DFT results

Q: What does DFT (r2SCAN) give for bismuth platinum fluoride (BiPtF7) (space group P21/c)?
A: The convex hull distance ΔE_hull is 0.0 meV per atom, the atomization energy per atom is 3.59 eV atom⁻¹, the mass density is 6.69 g/cm³ and the E_form (SOC) is -1.974 eV atom⁻¹.

Task: estimate the DFT (r2SCAN) result for Au2GeBi (space group R-3m).
Answer: reflectance at 450 nm 81 %, reflectance at 550 nm 75 %, reflectance at 633 nm 77 % and reflectance at 650 nm 77 %

Task: estimate the revTPSS result for aluminum copper indium oxide (Al2CuInO5) (space group P3m1) (remark: doubtful: it includes the strain energy of another functional's geometry).
Answer: E_form -1.84 eV atom⁻¹

Task: estimate the DFT (r2SCAN) result for Sc2Hf3ZrC3N3 (space group Pmma).
Answer: magnetization M 0.00 μ_B/atom

Task: estimate the r2SCAN+rVV10 result for AgSbSeS (space group R3m).
Answer: density of states effective mass for electrons 9.1 m₀, Nc at 300 K 6.9e+20 per cm³, energy of the next conduction band above the lowest one 0.00 eV, hole eff. mass 0.33 m₀, DOS effective mass m*_DOS (holes) 2.2 m₀ and VB effective density of states at 300 K 8e+19 per cm³

Task: estimate the DFT (r2SCAN) result for PuIr6Si4 (space group P-6m2).
Answer: ρ × λ (worst axis) 52.1 ×10⁻¹⁶ Ω m²

Task: estimate the DFT (r2SCAN) result for monoclinic double perovskite Sr2InNbO6.
Answer: highest polar LO phonon frequency 731 cm-1

Q: What does r2SCAN+rVV10 shifted to the HSE06 gap give for C21H36O8 (space group P1)?
A: The refractive index for 589 nm light polarised at an angle of 39° to the b-axis is 1.55, the refractive index (589 nm, 37° from c) is 1.59 and the principal refractive index at 589 nm (32° from a) is 1.63.

Q: What does DFT (r2SCAN) give for lanthanum cobalt antimonide (La5Co2Sb) (space group I4/mcm)?
A: The 5d-projected electron count per La site in the occupied bands is 2.3, the normalized first moment of the occupied La 5d projected density of states about EF is -1.72 eV, the 4f-projected electron count per La site in the occupied bands is 0.2, the normalized first moment of the occupied La 4f projected density of states about EF is -1.19 eV, the 3d-projected electron count per Co site in the occupied bands is 7.8 and the normalized first moment of the occupied Co 3d projected density of states about EF is -1.78 eV.

Task: estimate the DFT (r2SCAN) result for the Y-Sc-Ga compound Y3ScGa2 (space group Ibam).
Answer: elastic constant C11 112 GPa, elastic constant C12 40.1 GPa, elastic constant C13 16.7 GPa, elastic constant C22 133 GPa, elastic constant C23 36.5 GPa and elastic constant C33 120 GPa

Task: estimate the MACE-MPA-0 (machine-learned potential) result for lanthanum zirconium indium oxide (La2ZrInO) (space group P4/mmm).
Answer: C44 42.72 GPa, Hill-averaged Poisson ratio 0.321, longitudinal acoustic velocity (polycrystalline average) 4.084 km s⁻¹, transverse wave speed cT in a polycrystalline solid 2.097 km s⁻¹ and elastic Debye temperature θD 243.4 K

Q: What does DFT (r2SCAN) give for CaGeO4 (space group P1)?
A: The site magnetic moment (max.) is 0.59 μB and the μ_0M_s is 0.02 T.

Q: What does DFT (r2SCAN) give for cesium strontium uranium oxide (Cs4SrU3O12) (space group Im-3m)?
A: The Vzz at the Cs nucleus is 8.52 ×10²¹ V/m², the Cs-site field-gradient asymmetry parameter is 0.00, the Cs quadrupolar coupling magnitude is 0.707 MHz, the highest Cs NQR frequency is 0.152 MHz, the Vzz at the Sr nucleus is 0.00 ×10²¹ V/m² and the Vzz at the U nucleus is 32.1 ×10²¹ V/m².

Q: What does r2SCAN+rVV10 give for tetragonal NiF2 (110) covered by pyrite-type PdSb2 (110)?
A: The minimum atom–atom distance between film and substrate is 2.34 Å and the interface dipole Δ is -1.38 eV.

Task: estimate the hybrid DFT (HSE06) result for α-scandium oxyhydroxide.
Answer: calculated minimum vertical gap between the valence and conduction bands 6.59 eV and calculated band gap in the presence of spin-orbit coupling 6.54 eV

Q: What does DFT (r2SCAN) give for the Y-Ru compound Y5Ru (space group C2/m)?
A: The incompressibility is 48 GPa.

Task: estimate the PET-OMat-S (machine-learned potential) result for RuNi2Cu (space group P-6m2) (+0.5% biaxial strain in the (11-20) plane).
Answer: strain energy 0.586 meV per atom and mean biaxial stress (tension positive) 1.560 GPa

Task: estimate the r2SCAN+rVV10 shifted to the HSE06 gap result for C12H12O3S (space group P-1).
Answer: direct optical absorption onset E_onset at 1 μm⁻¹ 4.13 eV, calculated offset of the absorption onset above the band gap 0.04 eV, direct optical absorption onset E_onset at 10 μm⁻¹ 4.21 eV, direct-transition absorption coefficient α(589 nm) 0.00 per μm and limiting efficiency of a 0.5-micrometre-thick solar cell based on the direct absorption spectrum 0.0 %

Task: estimate the r2SCAN+U result for MgCrSiO5 (space group C2/c).
Answer: V/N 10.2 A^3/atom

Task: estimate the DFT (r2SCAN) result for B2 ScIr (space group Pm-3m).
Answer: absolute Raman scattering efficiency of the strongest line 0 ×10⁻⁹ per cm per sr and combined scattering efficiency of all Raman-active modes 0 ×10⁻⁹ per cm per sr

Task: estimate the vdW-DF2 result for TiAl (titanium aluminide) (space group Fd-3m).
Answer: DOS within ~0.2 eV of EF 1.149 states/eV per atom, Fermi velocity averaged over the Fermi surface 2.751 10⁵ m/s, spin polarization ratio near the Fermi energy -22.89 % and max. atomic spin moment ms 0.804 μB

Q: What does r2SCAN+rVV10 give for cesium promethium actinium telluride (Cs3PmAc2Te6) (space group C2/m)?
A: The V/N is 43.9 A^3/atom.

Q: What does hybrid DFT (HSE06) give for Sr2Pd4Sb3P (space group P-4m2)?
A: The calculated band gap in the presence of spin-orbit coupling is 0.00 eV.

Task: estimate the DFT (r2SCAN) result for the Mn-Fe-Pt compound Mn3FePt12 (space group P4/mmm).
Answer: elastic constant C11 320 GPa, elastic constant C12 190 GPa, elastic constant C13 189 GPa, elastic constant C33 322 GPa, elastic constant C44 117 GPa and elastic constant C66 118 GPa

Task: estimate the PET-OMat-S (machine-learned potential) result for In3GaAs2Sb2 (space group C2/m).
Answer: Hill-averaged shear modulus GH 18.32 GPa, Young's modulus (Voigt–Reuss–Hill average) 49.01 GPa, Hill-averaged Poisson ratio 0.338, longitudinal acoustic velocity (polycrystalline average) 3.344 km s⁻¹, transverse wave speed cT in a polycrystalline solid 1.655 km s⁻¹ and elastic Debye temperature θD 189.0 K

Task: estimate the DFT (r2SCAN) result for the (01-18) face of CaY3O2N2 (space group R-3m).
Answer: surface formation energy 1.08 J/m2

Task: estimate the hybrid DFT (HSE06) result for rubidium cadmium rhodium fluoride (RbCdRhF6) (space group Imma).
Answer: calculated minimum vertical gap between the valence and conduction bands 3.41 eV and calculated band gap in the presence of spin-orbit coupling 3.36 eV

Task: estimate the DFT (r2SCAN) result for sodium vanadium oxide (NaV6O15) (space group Cm) (remark: the magnetic order is undecided).
Answer: magnetization M 0.05 μ_B/atom

Q: What does DFT (r2SCAN) give for thallium manganese indium sulfide (TlMnIn4S8) (space group R3m)?
A: The E_form is -0.71 eV atom⁻¹.

Q: What does hybrid DFT (HSE06) give for SrRhAsO6 (space group P312)?
A: The electronic part of the relative permittivity (εel) is 5.14, the refractive index (RI) is 2.27, the birefringence is 0.651, the reflectivity below the band gap is 0.151 and the electronic polarizability volume is 16.4 Å³ per formula unit.

Task: estimate the HISS result for Bi4SeTe5 (space group R-3m).
Answer: calculated minimum direct band gap 0.833 eV

Q: What does r2SCAN with HSE06 band edges give for substitutional S on the Cl site (SCl) in Pb2NbO2(SeO3)2Cl (space group P21) (remark: further charges may be stable)?
A: The transition level ε(+3/0) measured from the VBM is 1.46 eV, the transition level ε(+3/0) measured down from the CBM is 2.13 eV, the transition level ε(0/-1) measured from the VBM is 1.51 eV and the transition level ε(0/-1) measured down from the CBM is 2.09 eV.